DFT (LDA) gives SnGe3Se4 (P3m1) a cell volume of 197.9 Å³, a number of atoms in the cell of 8 and a volume per atom of 24.74 Å³. DFT (r2SCAN) predicts that ZnRhW2 (P4/nmm) has a cell volume V of 118.5 Å³ and a number of atoms in the cell of 8.